formula; symmetry; theory; result
K2NbO3(OH); Cm; GGA-PBEsol; "cell volume V (16 atoms) 211.2 Å³; volume per atom 13.20 Å³"
Au2In2SnSb; R3m; MS-B86bl; cell volume V (hexagonal axes, 18 atoms) 441.0 Å³
Bi3Sr; Pm-3m; PET-MAD-S 1.6 (machine-learned potential); "cell volume V 128.6 Å³; number of atoms in the cell 4"
N2SSe2Y4; C2/m; r²SCAN; "cell volume V 400.9 Å³; number of formula units Z 2"
RaSSrTe; R3m; r²SCAN; "cell volume V (hexagonal axes) 442.5 Å³; number of atoms in the cell 12; volume per atom 36.87 Å³"
CrTaF6; P4/mmm; GGA-PBEsol; "cell volume V 127.3 Å³; number of atoms in the cell 8"
CaGaSnH; P3m1; r²SCAN; cell volume V (4 atoms) 81.16 Å³
Li2CaTa2O7; I4/mmm; GGA-PBEsol; cell volume V (24 atoms) 279.8 Å³
AlBa3LaO8Ti; Pc; r²SCAN; "cell volume V 461.7 Å³; number of atoms in the cell 28"
Al4Cu3Rh; Cmmm; r²SCAN; cell volume V (16 atoms) 207.7 Å³
Bi; Fmmm; optB86b-vdW; "cell volume V 521.1 Å³; number of atoms in the cell 16; volume per atom 32.57 Å³"
Al5NiRhRu3; P4mm; r²SCAN; cell volume V (Z = 1) 129.8 Å³
In2O2Y; R-3m; r²SCAN; cell volume V (hexagonal axes, Z = 3) 302.7 Å³
Ca2Pt3Sb; R-3m; r2SCAN+D3(BJ); cell volume V (hexagonal axes, 18 atoms) 351.8 Å³
HfS2Se3Sn2Te; Cm; rev-vdW-DF2; "cell volume V 468.8 Å³; number of formula units Z 2; volume per atom 26.05 Å³"
CsF6KTe; P312; r²SCAN; cell volume V (9 atoms) 212.9 Å³
Ir2SiSnTa2; Pm; r²SCAN; "cell volume V 445.0 Å³; number of formula units Z 4"
Pb3Sn2TiO9; Pm; MACE-MPA-0+D3(BJ) (machine-learned potential); "cell volume V 203.6 Å³; number of formula units Z 1"
CoCs2O4Si; I-4; r2SCAN+U; "cell volume V 275.7 Å³; number of formula units Z 2"
H8PdPtSr2; C2/m; r2SCAN+D3(BJ); "cell volume V 288.6 Å³; number of atoms in the cell 24"
CsCl-type RuTi; -; LDA; cell volume V (Z = 1) 27.56 Å³
Li2AuGe; F-43m; GGA-PBE; cell volume V (Z = 4) 243.5 Å³
Ge3Si; P3m1; r²SCAN; "cell volume V 88.06 Å³; number of formula units Z 1"
ClF6Na3Sn2; R-3c; revPBE; "cell volume V (hexagonal axes) 1458 Å³; number of atoms in the cell 72; volume per atom 20.25 Å³"
AlB2N4Sc; Pm; GGA-PBEsol; cell volume V (8 atoms) 70.17 Å³
MoSe4W; P-6m2; r²SCAN; "cell volume V (6 atoms) 143.9 Å³; volume per atom 23.99 Å³"
Y3Ru2Zn4; C2/m; r²SCAN; "cell volume V 348.1 Å³; number of atoms in the cell 18; volume per atom 19.34 Å³"
C2NbTi; Pmm2; MACE-MPA-0 (machine-learned potential); "cell volume V 45.36 Å³; number of formula units Z 1"
Rb3CdH5; I4/mcm; MACE-MPA-0 (machine-learned potential); "cell volume V 785.6 Å³; number of formula units Z 4"
Ag2F7GaNi; Imma; PBE+U; "cell volume V 601.9 Å³; number of formula units Z 4; volume per atom 13.68 Å³"
Li2MoO6Zr; R3; GGA-PBEsol; cell volume V (hexagonal axes, Z = 3) 322.0 Å³
Fr2I5Na3; C2/m; r²SCAN; "cell volume V 899.8 Å³; number of atoms in the cell 20"